According to r²SCAN+rVV10, MgAl2S4 (R-3m) (at T = 300 K) has a median heat-carrier MFP of 59 nm, a median group velocity of heat-carrying phonons of 3.2 km s⁻¹ and a median relaxation time of heat-carrying phonons of 14 ps.